LiCu2BP2O10H2 (P212121, orthorhombic)
functional: r²SCAN
E_f: -1.89 eV atom⁻¹